Calculated properties

Calculations on ordered Ta$_{0.5}$Nb$_{0.5}$C [P$\bar{6}$] with r2SCAN meta-GGA yield a unit cell volume of 146.6 Å³, a number of atoms in the cell of 12 and a volume per atom of 12.22 Å³.

Calculations on AlMn$_8$Ti$_3$ [P3m1] with r2SCAN meta-GGA yield a unit cell volume of 146.5 Å³ and a number of atoms in the cell of 12.

Calculations on HfZrZn2 [P4/mmm] with HSE06 hybrid DFT yield a unit cell volume of 72.97 Å³ and a number of atoms in the cell of 4.

Calculations on AcAlTe2 [P21/m] with PET-OMat-S (machine-learned potential) yield a unit cell volume of 252.9 Å³ and a number of formula units Z of 2.

Calculations on InBrCl$_2$ [Cccm] with r2SCAN+rVV10 yield a unit cell volume (Z = 16) of 1788 Å³ and a volume per atom of 27.94 Å³.

With HSE06 hybrid DFT, we obtain for CaC2-type BaO$_2$ a unit cell volume of 99.23 Å³ and a number of formula units Z of 2.

Calculations on MgCaSi [Pnma] with r2SCAN+rVV10 yield a unit cell volume (Z = 4) of 271.6 Å³.

Calculations on ZnHg$_4$Se$_2$Te$_3$ [Imm2] with DFT-LDA yield a unit cell volume of 602.7 Å³ and a number of formula units Z of 2.

Calculations on WGe2 [P6222] with DFT (PBEsol) yield a unit cell volume of 134.4 Å³ and a number of formula units Z of 3.

With DFT (PBEsol), we obtain for AgLa$_2$Si [Fm$\bar{3}$m] a unit cell volume of 406.4 Å³, a number of formula units Z of 4 and a volume per atom of 25.40 Å³.

With DFT (PBEsol), we obtain for RuMoSi [F$\bar{4}$3m] a unit cell volume (12 atoms) of 190.5 Å³ and a volume per atom of 15.88 Å³.

Calculations on Mn$_6$Mo$_2$NbSi$_3$ [C2/m] with SevenNet-l3i5 (machine-learned potential) yield a unit cell volume of 300.5 Å³, a number of formula units Z of 2 and a volume per atom of 12.52 Å³.

Calculations on FeMn$_3$Nb$_{12}$ [Fm$\bar{3}$] with r2SCAN meta-GGA yield a unit cell volume of 1097 Å³ and a number of atoms in the cell of 64.

With r2SCAN meta-GGA, we obtain for BiBO3 [P21/c] a unit cell volume (Z = 4) of 262.5 Å³ and a volume per atom of 13.12 Å³.

Calculations on Zn$_2$NiMn [P4/mmm] with DFT-LDA yield a unit cell volume (Z = 1) of 46.37 Å³ and a volume per atom of 11.59 Å³.

Calculations on L12 TaIr3 [Pm-3m] with DFT (PBE) yield a unit cell volume (4 atoms) of 60.43 Å³.

Calculations on Sn$_3$AgSr [I4mm] with r2SCAN meta-GGA yield a unit cell volume of 281.2 Å³ and a number of formula units Z of 2.

Calculations on Sc$_4$AsSe$_4$ [I4/m] with r2SCAN meta-GGA yield a unit cell volume (18 atoms) of 405.6 Å³.

Calculations on CdO$_2$Cl$_2$ [C2/m] with r2SCAN+rVV10 yield a unit cell volume of 214.3 Å³, a number of formula units Z of 2 and a volume per atom of 21.43 Å³.

Calculations on SnTi$_3$N [Cmcm] with r2SCAN meta-GGA yield a unit cell volume of 299.0 Å³ and a number of formula units Z of 4.

With SevenNet-l3i5 (machine-learned potential), we obtain for ZrPbSi2O8 [Pmmm] a unit cell volume of 134.4 Å³ and a number of atoms in the cell of 12.

Calculations on SnSi$_7$ [P$\bar{4}$3m] with r2SCAN meta-GGA yield a unit cell volume of 173.5 Å³, a number of formula units Z of 1 and a volume per atom of 21.69 Å³.

Calculations on WPdGe [P4/nmm] with r2SCAN meta-GGA yield a unit cell volume (Z = 2) of 96.46 Å³ and a volume per atom of 16.08 Å³.

With HSE06 hybrid DFT, we obtain for Bi$_2$Sc$_3$Se [Immm] a unit cell volume (Z = 2) of 295.6 Å³.